[r²SCAN] monoclinic La₂InGaO₆ (#14): unit cell volume = 259.4 Å³, number of formula units Z = 2
[PBE+rVV10L] W (I4/mmm): unit cell volume (2 atoms) = 32.80 Å³